Calculated properties

AsPdS in P2<sub>1</sub>3, no. 198; DFT-r2SCAN; cell volume V 215.2 Å³; number of formula units Z 4
AlGa<sub>4</sub>Ir<sub>6</sub>Zn in Immm, no. 71; DFT-r2SCAN; cell volume V (24 atoms) 328.1 Å³
SrCa2Ga4 in Immm; DFT-r2SCAN; cell volume V 365.8 Å³; number of formula units Z 2
F<sub>2</sub>KTl in P4mm, no. 99; DFT-r2SCAN; cell volume V (4 atoms) 81.60 Å³
MgLa2Al in P4/mmm; DFT-PBEsol; cell volume V (Z = 1) 112.2 Å³
Mo<sub>5</sub>Ni<sub>2</sub>Ru<sub>3</sub> in Cm, no. 8; PET-OMat-S (machine-learned potential); cell volume V 284.2 Å³; number of formula units Z 2
Na<sub>2</sub>NbO<sub>6</sub>P in R32, no. 155; DFT-PBE; cell volume V (hexagonal axes) 455.4 Å³; number of formula units Z 3
AlAs<sub>6</sub>In<sub>5</sub> in R3, no. 146; DFT-PBEsol; cell volume V (hexagonal axes) 974.8 Å³; number of formula units Z 3; volume per atom 27.08 Å³
CaTi2SnO6 in Amm2; DFT-r2SCAN; cell volume V (Z = 2) 256.6 Å³
CGe<sub>3</sub>NbSi<sub>3</sub> in R3m, no. 160; DFT-PBE; cell volume V (hexagonal axes) 449.4 Å³; number of atoms in the cell 24; volume per atom 18.72 Å³
Na4RaP2 in R-3m; PET-MAD-S 1.6 (machine-learned potential); cell volume V (hexagonal axes, Z = 3) 551.8 Å³
Ge<sub>4</sub>Sc<sub>2</sub>Y in Immm, no. 71; PET-OMat-S (machine-learned potential); cell volume V 284.5 Å³; number of formula units Z 2
AgInS<sub>3</sub>Zn in Cm, no. 8; DFT-PBEsol; cell volume V (Z = 2) 266.3 Å³
AsBiTe<sub>2</sub> in P3m1, no. 156; PBE+D3(BJ); cell volume V 353.9 Å³; number of formula units Z 3; volume per atom 29.49 Å³
B1 sodium bromide; AM05; cell volume V 215.9 Å³; number of atoms in the cell 8
CsKNaLuF6 in I-4; DFT-PBEsol; cell volume V 341.8 Å³; number of formula units Z 2
AgBr<sub>3</sub>Pb in P1, no. 1; DFT-r2SCAN; cell volume V (Z = 1) 184.7 Å³
O<sub>6</sub>SeSr<sub>2</sub>Zn in Fm-3m, no. 225; DFT-PBEsol; cell volume V (40 atoms) 460.0 Å³; volume per atom 11.50 Å³
hexagonal close-packed zirconium; DFT (LDA); cell volume V 43.89 Å³; number of atoms in the cell 2
CrTa<sub>5</sub> in P4/mmm, no. 123; DFT-r2SCAN; cell volume V (6 atoms) 101.7 Å³
Al<sub>24</sub>PtTi<sub>7</sub> in P4/mmm, no. 123; DFT-r2SCAN; cell volume V 497.6 Å³; number of formula units Z 1; volume per atom 15.55 Å³
PtV<sub>2</sub>Zn<sub>5</sub> in C222, no. 21; DFT-PBEsol; cell volume V 220.0 Å³; number of formula units Z 2
HfMgO<sub>6</sub>SrTi in F-43m, no. 216; DFT-PBEsol; cell volume V (40 atoms) 500.4 Å³
CaSn2Te3 in P-3m1; TPSS; cell volume V 197.5 Å³; number of atoms in the cell 6